Computed values

At the MACE-MPA-0 (machine-learned potential) level, Ti₃AuAl₂ (P4/mmm) shows a lowest optical phonon at the zone centre (negative if imaginary) of 78.12 cm⁻¹.

According to PBEsol, Ga₃P₃Te₄Se₂ (P1̄) has a lowest optical phonon at the zone centre (negative if imaginary) of -123.9 cm⁻¹.

According to r2SCAN, CoCuPd8 (Cmmm) (at 6 GPa) has a lowest optical phonon at the zone centre (negative if imaginary) of 91.10 cm⁻¹.

According to r2SCAN, CdTe (-1% biaxial strain in the (110) plane) has a lowest optical phonon at the zone centre (negative if imaginary) of 138.2 cm⁻¹, a mean lattice thermal conductivity at 300 K of 6.184 W/(m K) and a mean lattice thermal conductivity at 300 K with a single isotope of each element of 6.337 W/(m K). In the lab, unstrained CdTe (sphalerite, F-43m) shows a thermal conductivity of 5.85 W/(m K) (300 K).